First-principles data

According to r2SCAN, Sr2Ag4AuZn3 (P-4m2) has a DOS at the Fermi level (SOC included) of 0.43 per eV per atom.
At the r2SCAN level, CaLa5Au6 (Immm) shows a DOS at the Fermi level (SOC included) of 0.73 per eV per atom.
According to r2SCAN+rVV10, CuNiTe (C2/m) has a DOS at the Fermi level (SOC included) of 0.60 per eV per atom.
According to r2SCAN, WFeRu2 (P4/mmm) has a DOS at the Fermi level (SOC included) of 0.70 per eV per atom and a SOC-corrected cohesive energy of 6.03 eV per atom.
At the r2SCAN level, CaAu7 (Fm-3m) shows a DOS at the Fermi level (SOC included) of 0.37 per eV per atom.
According to r2SCAN, Mg16Al12Sb (Cm) has a DOS at the Fermi level (SOC included) of 0.35 per eV per atom.
According to r2SCAN+rVV10, Th4GeAsSe2 (P2/m) has a DOS at the Fermi level (SOC included) of 0.63 per eV per atom.
According to r2SCAN, HfVSi (P4/nmm) has a DOS at the Fermi level (SOC included) of 0.39 per eV per atom and a SOC-corrected cohesive energy of 5.89 eV per atom.
According to r2SCAN+rVV10, NaTlUS3 (P2_1/m) has a DOS at the Fermi level (SOC included) of 0.45 per eV per atom.
According to r2SCAN+U, CuMnPtO6 (C2/c) has a DOS at the Fermi level (SOC included) of 0.29 per eV per atom.
According to r2SCAN, Y2Pt4GaSn3 (P-4m2) has a DOS at the Fermi level (SOC included) of 0.46 per eV per atom.
At the r2SCAN level, Hf5Fe4Pt (P4/mmm) shows a DOS at the Fermi level (SOC included) of 0.45 per eV per atom and a SOC-corrected cohesive energy of 5.70 eV per atom.
At the r2SCAN+rVV10 level, Ge3SbTe6 (P21/m) shows a DOS at the Fermi level (SOC included) of 0.26 per eV per atom.
According to r2SCAN, La2Rh3ZnSb4 (P-4m2) has a DOS at the Fermi level (SOC included) of 0.44 per eV per atom.
At the r2SCAN level, Ba2PtAuAl4 (Amm2) shows a DOS at the Fermi level (SOC included) of 0.51 per eV per atom.
At the r2SCAN level, YbPt4Hg (F-43m) shows a DOS at the Fermi level (SOC included) of 1.59 per eV per atom.
At the r2SCAN level, Y2SnGe2 (Cmmm) shows a DOS at the Fermi level (SOC included) of 0.45 per eV per atom.
At the r2SCAN level, Ag2Au3Zn8 (C2/m) shows a DOS at the Fermi level (SOC included) of 0.23 per eV per atom.
According to r2SCAN, PdPt9Sn2 (P4/mmm) has a DOS at the Fermi level (SOC included) of 0.87 per eV per atom.
According to r2SCAN+rVV10, LaIBr (Cmcm) has a DOS at the Fermi level (SOC included) of 0.33 per eV per atom.
According to r2SCAN+rVV10, Ba2PtGe (R3m) has a DOS at the Fermi level (SOC included) of 0.68 per eV per atom.
At the r2SCAN level, La2Rh4IrB4 (Fmmm) shows a DOS at the Fermi level (SOC included) of 0.34 per eV per atom and a SOC-corrected cohesive energy of 6.22 eV per atom.
At the r2SCAN+rVV10 level, Ba6P2I3Cl (C2/m) shows a DOS at the Fermi level (SOC included) of 0.41 per eV per atom.
At the r2SCAN level, HfFePd6 (P4/mmm) shows a DOS at the Fermi level (SOC included) of 0.32 per eV per atom.
At the r2SCAN level, LaHfNbIr2 (I-4m2) shows a DOS at the Fermi level (SOC included) of 0.55 per eV per atom and a SOC-corrected cohesive energy of 6.59 eV per atom.
At the r2SCAN level, Pt2InS3 (P-3m1) shows a DOS at the Fermi level (SOC included) of 0.27 per eV per atom.
At the r2SCAN level, Pt3Au (R-3m) shows a DOS at the Fermi level (SOC included) of 1.11 per eV per atom.
According to r2SCAN, Ca2Pt4Ge3Sb (P-4m2) has a DOS at the Fermi level (SOC included) of 0.39 per eV per atom.
According to r2SCAN, Ti3Ni2IrGa3 (P-62m) has a DOS at the Fermi level (SOC included) of 0.42 per eV per atom.
According to r2SCAN, Hf2CrAl (P4/mmm) has a DOS at the Fermi level (SOC included) of 0.62 per eV per atom and a SOC-corrected cohesive energy of 4.92 eV per atom.
At the r2SCAN level, Ta3Ru4Ge (Pmmm) shows a DOS at the Fermi level (SOC included) of 0.67 per eV per atom.
According to r2SCAN, Sr3Ga2Sn3 (Cmcm) has a DOS at the Fermi level (SOC included) of 0.27 per eV per atom.